Formula & Symmetry & Theory & Remark & Formation energy [eV/atom] & expt. \\
\hline
U4Rb3O12 & R-3m & r2SCAN+U & - & -3.15 & - \\
CaSrRb2As2 & P-4m2 & r2SCAN+rVV10 & - & -0.99 & - \\
Be2(BO3)(OH)·H2O & P1 & r2SCAN+rVV10 & - & -2.16 & - \\
In2Zn2Pd5 & P4/mmm & r2SCAN & - & -0.54 & - \\
VNb4S4 & C2/m & PBEsol & - & -1.00 & - \\
C14H14N4O4 & P-1 & r2SCAN+rVV10 & - & -0.22 & - \\
Ni2Nb & I4/mmm & LDA & doubtful: it includes the strain energy of another functional's geometry & -0.25 & - \\
tetragonal TiPbO3 & P4mm & revPBE & it relaxed far from the starting structure & -2.18 & formation enthalpy = -1198.7 kJ/mol (macedonite, 298.15 K) \\
CuMn2Te4 & Fd-3m & r2SCAN & - & -0.38 & - \\
RuCoMo4Nb6 & I4/mmm & r2SCAN+rVV10 & - & -0.15 & - \\
LuY2Mg3N3O3 & C2/m & r2SCAN+D3(BJ) & - & -2.39 & - \\
Ni2NbMg & Fm-3m & PET-OMat-S (machine-learned potential) & - & -0.14 & - \\